* La$_6$GaSn [P4/mmm]: r²SCAN bulk modulus B$_0$ 42 GPa
* Sc$_2$Rh$_5$B$_2$Sb [P4/mbm]: r²SCAN ρλ product along the least favorable axis 56.8 ×10⁻¹⁶ Ω m²
* BaMg4Ag4 [I4/m]: r²SCAN imaginary part of the dielectric constant due to interband transitions at 3 eV 4.6, imaginary part of the dielectric constant due to interband transitions at 5 eV 2.6
* CuMgP2O7 [P21/c]: HSE06 magnitude of the largest Cu magnetic moment within atomic spheres 0.79 Bohr magnetons
* MoIr$_2$ [Cmcm]: r²SCAN Ir–Ir nearest-neighbor distance 2.70 angstrom, nearest-neighbour Mo–Ir distance 2.71 angstrom
* MgLa$_2$Zn$_3$In$_4$ [C222], $\mathrm{Cd_{In}}$ (site 2 of 3), 1 out of 12: HSE06 average DOS within approximately ±0.4 eV of the Fermi level 0.301 states/eV per atom
* Ti$_4$AuSiN$_2$ [P$\bar{6}$m2]: r²SCAN imaginary part of the dielectric constant due to interband transitions at 0.5 eV 55, imaginary part of the dielectric constant due to interband transitions at 0.75 eV 56, imaginary part of the dielectric constant due to interband transitions at 1 eV 56, imaginary part of the dielectric constant due to interband transitions at 1.25 eV 40, imaginary part of the dielectric constant due to interband transitions at 1.5 eV 30, imaginary part of the dielectric constant due to interband transitions at 2 eV 18
* amorphous Al$_{0.8}$Si$_{0.14}$Zr$_{0.06}$O$_{1.6}$: r2SCAN+rVV10 (remark: a learned potential made the glass) constant-volume specific heat (harmonic approximation, 100 K) 0.217 J g⁻¹ K⁻¹, constant-volume specific heat (harmonic approximation, 150 K) 0.380 J g⁻¹ K⁻¹, constant-volume specific heat (harmonic approximation, 200 K) 0.523 J g⁻¹ K⁻¹, constant-volume specific heat (harmonic approximation, 250 K) 0.642 J g⁻¹ K⁻¹, constant-volume specific heat (harmonic approximation, 300 K) 0.736 J g⁻¹ K⁻¹, constant-volume specific heat (harmonic approximation, 400 K) 0.868 J g⁻¹ K⁻¹